DFT results

intermetallic TiNbMnRh (P4mm)
functional: r2SCAN with spin–orbit coupling
m_orb(Rh) for M ∥ a: 0.008 μB

a-Ni20Ta80
functional: r²SCAN
remark: a learned potential made the glass; some cells are partly ordered
material density: 15.3 g/cm³

strontium cobalt manganese oxide Sr3CoMn2O9 (C2/m)
functional: r2SCAN+U
per-atom electron population of the occupied Co(3d) states: 6.8
band center ε_3d − EF of occupied Co states: -4.85 eV
per-atom electron population of the occupied Mn(3d) states: 4.8
band center ε_3d − EF of occupied Mn states: -3.80 eV
per-atom electron population of the occupied O(2p) states: 5.1
band center ε_2p − EF of occupied O states: -2.34 eV

titanium tantalum gallium carbide TiTaGaC (P-3m1), +1.5% biaxial strain in the (0001) plane
functional: HSE
softest optical mode frequency at q = 0 (negative if unstable): 79.16 1/cm

Sn(110) [I41/amd] deposited on MoS2(0001) [P63/mmc]
functional: r2SCAN+rVV10 with HSE06 band edges
remark: this method failed a lab check: a barrier's change between two metals on one substrate
electron barrier height: 0.634 eV
hole barrier height: 0.812 eV

strontium calcium vanadium oxide SrCaV2O6 (Pmc21)
functional: PBEsol+U
clamped-ion dielectric permittivity ε(∞): 9.31
ionic dielectric constant: 49.2
refractive index: 3.05
refractive index anisotropy (Δn): 0.373
below-bandgap Fresnel reflectance: 0.256
high-frequency polarizability α∞: 19.3 Å³ per formula unit

manganese iron boride MnFe2B4 (Immm)
functional: r²SCAN
average volume per atom: 7.9 Å^3/atom

zirconium arsenide ZrAs2 (Pnma)
functional: r²SCAN
absorptive part of the interband relative permittivity at 3 eV: 24
absorptive part of the interband relative permittivity at 5 eV: 14

CrB-type YCo(010) surface, slab: large
functional: RPBE
Ead of C using RPBE: 1.73 eV
Ead of O using RPBE: -1.83 eV
RPBE adsorption energy difference E_ads(C) − E_ads(O): 3.56 eV

BaMgHF3 (Cmcm)
functional: r²SCAN
magnitude of the Mg quadrupole coupling constant: 7.59 MHz
highest nuclear quadrupole resonance frequency of magnesium: 2.27 MHz
Vzz at the H nucleus: 0.79 ×10²¹ V/m²
(Vxx − Vyy)/Vzz at the H site: 0.02
magnitude of the H quadrupole coupling constant: 0.054 MHz
highest nuclear quadrupole resonance frequency of hydrogen: 0.041 MHz

potassium silver yttrium chloride KAgYCl5 (C2/c)
functional: r2SCAN with spin–orbit coupling
r2SCAN band gap with spin-orbit coupling: 3.96 eV

intermetallic Hf5Fe4Al (P4/mmm), zirconium dopant on a hafnium site (site 1 of 3), 1 in 20
functional: PBEsol+DMFT
largest local d moment surviving at long times in the paramagnet: 0.491 μB
largest equal-time local magnetic moment of any d shell: 1.721 μB

C18H4Cl4N4S4 (P-1)
functional: HSE06+D3
longest Cl bond length in the first coordination shell: 1.706 angstrom

C6HBr2N3O6 (C2), at 1.5 GPa
functional: evGW0@PBEsol
calculated smallest valence-to-conduction band gap at the same k-point: 5.078 eV

CaNbSi2O7 (C2), at 300 K
functional: r²SCAN
phonon thermal conductivity in the a direction inside one 100 nm grain: 3.5 W/m·K
intragranular κ_lat along the b axis (grain size 100 nm): 2.4 W/m·K
κL along c in a single 100 nm grain: 3.6 W/m·K

Ba2InCmTe5 (Cmc21)
functional: r2SCAN+rVV10
average volume per atom: 36.6 Å^3/atom

hafnium nickel arsenide HfNi4As2 (P42/mnm)
functional: r²SCAN
magnitude of the Ni quadrupole coupling constant: 7.51 MHz
highest nuclear quadrupole resonance frequency of nickel: 4.09 MHz
Vzz at the As nucleus: 2.95 ×10²¹ V/m²
(Vxx − Vyy)/Vzz at the As site: 0.22
magnitude of the As quadrupole coupling constant: 22.2 MHz
highest nuclear quadrupole resonance frequency of arsenic: 11.2 MHz

Ge3SSeTe (Cm)
functional: GGA-PBEsol
average volume per atom: 22.3 Å^3/atom

(PCl6)(P5N4Cl12) (P21/m)
functional: r2SCAN+rVV10
formation enthalpy: -0.79 eV/atom

MgInIO6 (P-31c)
functional: r²SCAN
energy spacing of the two uppermost valence bands: 0.00 eV

BaSr7Cu2Co6O24 (Amm2)
functional: HSE
largest sphere-integrated Co moment magnitude: 2.49 μB
largest sphere-integrated Cu moment magnitude: 0.55 μB
largest sphere-integrated O moment magnitude: 0.13 μB

barium indium oxide Ba2In2O5 (Pmm2)
functional: r²SCAN
density of states effective mass for electrons: 0.26 m_e
conduction-band effective DOS at 300 K: 3.3e+18 cm⁻³
splitting between the lowest and second-lowest conduction bands: 2.02 eV
hole effective mass: 0.89 m_e
mh* (DOS): 1.8 m_e
hole effective density of states (Nv) at 300 K: 5.9e+19 cm⁻³

CaRu2Ga2C (P4/mmm), 99Ru Mössbauer spectrum
functional: r²SCAN
Ru isomer shift relative to Ru metal: -0.36 mm/s
Ru Mössbauer quadrupole coupling constant e²qQ: -0.44 mm/s
Vzz at the Ru nucleus: -5.73 ×10²¹ V/m²
(Vxx − Vyy)/Vzz at the Ru site: 0.26

intermetallic CaNi2Al5 (Immm)
functional: r²SCAN
perceptual lightness L*: 77
a* value: -2
CIELAB yellow-blue coordinate b*: 0.00
CIELAB chroma C*: 2